## Yb<sub>2</sub>Pd<sub>2</sub>In (P4/mbm)
r2SCAN results
B<sub>0</sub>: 77 GPa

## CaCeN<sub>2</sub> (R-3m)
r2SCAN results
mass density: 5.51 g/cm³
cohesive energy: 5.43 eV/atom

## CaSO<sub>4</sub> (calcium sulfate) (P6<sub>4</sub>22), n-type conduction
HSE06 + SOC results
highest power factor normalised by the relaxation time at 300 K: 3.3 ×10¹⁰ W/(m K² s)
highest power factor normalised by the relaxation time at 600 K: 9.0 ×10¹⁰ W/(m K² s)
highest power factor normalised by the relaxation time at 900 K: 16 ×10¹⁰ W/(m K² s)

## EuSi2 on Si(001)
r2SCAN with HSE06 band edges results
n-type Schottky barrier: 0.505 eV
p-type Schottky barrier: 0.614 eV

## Ba<sub>2</sub>SrCrN<sub>4</sub> (Pmmn)
r2SCAN results
ΔE<sub>hull</sub>: 91 meV atom⁻¹
cohesive energy: 4.52 eV/atom
mass density: 5.32 g/cm³

## YRhIr<sub>2</sub>B (P4/mmm)
r2SCAN results
electric field gradient (EFG) V<sub>zz</sub> at yttrium nuclei: -2.06 ×10²¹ V/m²
EFG asymmetry parameter η at the Y site: 0.00
EFG asymmetry parameter η at the Rh site: 0.00
electric field gradient (EFG) V<sub>zz</sub> at boron nuclei: 0.38 ×10²¹ V/m²
EFG asymmetry parameter η at the B site: 0.00

## Ti<sub>2</sub>Ru<sub>3</sub>As<sub>2</sub> (R3m)
HSE06 + SOC results
600 K thermoelectric power (TEP) without doping: 74 μV K⁻¹
900 K thermoelectric power (TEP) without doping: 132 μV K⁻¹

## Y<sub>2</sub>Ir<sub>7</sub> (R-3m)
r2SCAN results
small-sphere absorption in water over the 400–700 nm range: 12 μm²/μm³
small-sphere absorption in water over the 700–1350 nm range: 3.4 μm²/μm³